Crystal; Symmetry; System; measured; Method; Remark; Result
monoclinic Ca2BiGaO6; P21/c; Ga antisite on the Ca site; -; r2SCAN with HSE06 band edges; further charges may be stable; "(+/-) charge transition level above the VBM 2.72 eV; (+/-) charge transition level below the CBM 0.02 eV"
Ti3IrAl2N; Fd-3m; -; -; DFT (r2SCAN); -; "electron occupation of the 2p subshell per nitrogen atom 4.1; centroid of the occupied N 2p PDOS (E_F = 0) -4.92 eV"
tetragonal YPtAu2; I4/mmm; -; -; DFT (r2SCAN); -; mean interband ε″ (800–2500 nm) 16
NbV3O8; P2/m; -; -; DFT-PBEsol; -; "ρ 5.035 g/cm^3; average distance from each atom to its closest neighbor 1.910 Å; lattice parameter a 4.604 Å; lattice parameter b 2.911 Å; c lattice constant 9.197 Å; angle between the a and c axes of the conventional cell 90.61 deg"
monoclinic C4H12Br4Se2Te; P21/c; -; -; r2SCAN+rVV10; -; "distance to the convex hull 32 meV/atom; cohesive energy 3.38 eV per atom; ρ 3.12 g/cm^3; formation enthalpy with spin-orbit coupling -0.220 eV per atom"
orthorhombic WO(PO4); Pna21; -; -; r2SCAN+U and HSE06; -; "band center of the strongest IR absorption 1060 cm⁻¹; integrated IR intensity (strongest peak) 2047 km/mol; total integrated IR intensity 11259 km/mol; highest polar LO phonon frequency 1256 cm⁻¹"
monoclinic LaGeTe3; P21/c; -; -; hybrid DFT (HSE06); -; "theoretical E_g^dir 1.70 eV; theoretical fundamental gap including spin–orbit effects 1.22 eV; theoretical direct band gap with SOC 1.48 eV"
orthorhombic MgZr2Co2; Immm; -; -; DFT (r2SCAN); -; "average QTAIM atomic volume of Mg 6.0 Å^3; average QTAIM atomic volume of Zr 16.8 Å^3; average QTAIM atomic volume of Co 22.6 Å^3"
Au5Ag; P-62m; +2.25% shear strain between [0001] and [11-20]; -; DFT-PBEsol; -; lowest optical phonon frequency at Γ (imaginary shown as negative) 46.83 cm⁻¹
triclinic C6H6B2F2O4; P-1; -; -; HSE06+D3; -; theoretical electronic band gap 4.13 eV
tetragonal CoIr3Ga4; I4/mmm; -; -; DFT (r2SCAN); -; density of states at the Fermi level 0.25 per eV per atom
tetragonal Pt5GaP; P4/mmm; in the unit cell of Pt5SnP; -; PET-OMat-S (machine-learned potential); without LO-TO splitting; maximum zone-center phonon frequency (no LO-TO splitting) 308 cm⁻¹
triclinic C4H6N2O7SSr; P-1; -; -; r2SCAN+rVV10; -; bulk modulus B 30 GPa
R-3m RbErS2(0001) on F-43m GaAs(111)B; -; -; -; r2SCAN+rVV10 with HSE06 band edges; 4f levels left out; "valence band discontinuity ΔE_v (positive if higher in the film) -2.04 eV; conduction band discontinuity ΔE_c (positive if higher in the film) -0.184 eV"
orthorhombic LaCrO3; -; -; density = 6.7 g/cm³; r2SCAN+U; -; ρ 6.73 g/cm^3
monoclinic Cr2Ta2C3; C2/m; -; -; HISS; -; V/N 10.6 A^3/atom
triclinic C18H28N4O2S2Si; P-1; -; -; r2SCAN+rVV10; -; "shear modulus 5.8 GPa; tensile modulus 14.8 GPa; Poisson's ratio σ 0.29; ρ 1.38 g/cm^3; bulk modulus −V(∂P/∂V) 11.5 GPa; A^U 2.0"
SrAlBi2; P4/mmm; -; -; DFT (LDA); -; formation energy -0.35 eV per atom
trigonal V2WSe4S2; P3m1; -; -; r2SCAN+rVV10 shifted to the HSE06 gap; -; "long-wavelength refractive index 3.59; ε_inf 12.9; refractive index n (λ = 589 nm) 3.68; zero-frequency electronic birefringence Δn(0) 0.854; birefringence Δn at 589 nm 0.981; optical absorption edge at 1 μm⁻¹ (direct transitions only) 1.18 eV"
Sc2SiAl; Pmma; -; -; SevenNet-0 (machine-learned potential); doubtful: it relaxed to a cell whose proportions differ from the given one's by over 8%; lowest optical phonon frequency at Γ (imaginary shown as negative) 15.69 cm⁻¹
hexagonal PtPb; -; -; -; DFT (r2SCAN); -; "ħω_p (intraband, unscreened) 6.82 eV; lowest of the three principal unscreened plasma energies 5.38 eV; lowest plasmon excitation energy 12.60 eV; −ε_1/ε_2 at 633 nm 0.77; solar-weighted absorptance of an optically thick sample 32 %; VLT (10 nm film) 27 %"
chalcopyrite AgGaSe2; I-42d; -; formation enthalpy = -239.4 kJ/mol, or -0.6203 eV/atom (298 K, EMF); optB88-vdW; -; formation energy -0.42 eV per atom
monoclinic (ClF2)(AsF6); C2/c; -; -; r2SCAN+rVV10; -; "elastic constant C44 8.6 GPa; elastic constant C55 13.2 GPa; elastic constant C66 3.0 GPa; elastic constant C15 2.0 GPa; elastic constant C25 2.1 GPa; elastic constant C35 1.9 GPa"
cubic Laves phase HfCo2; -; (211) face; -; DFT (r2SCAN); -; vacuum work function 4.14 eV
trigonal CaZn2As2; P-3m1; -; -; DFT (r2SCAN); -; highest polar LO phonon frequency 249 cm⁻¹
monoclinic Ta2Te3; C2/m; -; -; r2SCAN+D4; -; net magnetic moment μ 0.00 Bohr magnetons per atom
orthorhombic Na2CoGeO4; Pmn21; -; -; r2SCAN+U; -; "mean Bader charge on sodium atoms 0.87 e; mean Bader charge on cobalt atoms 1.33 e; mean Bader charge on germanium atoms 2.41 e; mean Bader charge on oxygen atoms -1.37 e"
rhombohedral HgGa4P4Se; R3m; C at the P position, at (0, 0, 0.84) on Wyckoff site 3a, growth optimized to form this defect; -; r2SCAN with HSE06 band edges; -; formation energy with the Fermi level at midgap 2.28 eV
orthorhombic La3Pd4Ge4; Immm; -; -; DFT (r2SCAN); -; V/N 21.4 A^3/atom
Y3Sb2Te; P-3m1; -; -; HSE12; -; theoretical electronic band gap 0.00 eV
tetragonal Ta3Nb2Au; P4/mmm; -; -; DFT (r2SCAN); -; "reflectance at 450 nm 51 %; reflectance at 550 nm 51 %; reflectance at 633 nm 60 %; reflectance at 650 nm 63 %"
triclinic MoNi8Ir2; P-1; -; -; DFT (r2SCAN); -; "Ir-projected spin moment magnitude from a calculation with spin-orbit coupling 0.34 Bohr magnetons; total spin moment M_spin with spin–orbit coupling (SOC) 4.29 μB per formula unit"